Simulation summary

| crystal | space group | method | remark | result |
|---|---|---|---|---|
| Ru2Co3PtAl2 | Pmmm, #47 | PBEsol+DMFT | - | electronic heat capacity coefficient γ 31.560 mJ/(mol K²) |
| hafnium titanium oxide glass (Ti/(Hf+Ti) = 0.27) | - | r2SCAN+rVV10 | a learned potential made the glass | vibrational entropy at 300 K 2.32 k_B per atom; zero-point energy 70.0 meV/atom |
| Pd(AsF6)2 | P-1 | r2SCAN+rVV10 | - | isochoric heat capacity (50 K) 66 J/(mol K); isochoric heat capacity (100 K) 134 J/(mol K); isochoric heat capacity (200 K) 234 J/(mol K); isochoric heat capacity (298 K) 288 J/(mol K); isochoric heat capacity (600 K) 346 J/(mol K); isochoric heat capacity (1000 K) 363 J/(mol K) |
| Zr3VSe8 | C2/m, #12 | r2SCAN+rVV10 | - | energy above hull 67 meV/atom; cohesive energy 5.04 eV/atom; states at Fermi level 0.20 per eV per atom; unenhanced Sommerfeld coefficient 5.8 mJ/(mol K²); density 5.27 g/cm³ |